Computed values

* PbSr5Br12 [#12]: r2SCAN+rVV10 mean Bader charge (Sr) 1.59 e, mean Bader charge (Pb) 1.21 e, mean Bader charge (Br) -0.76 e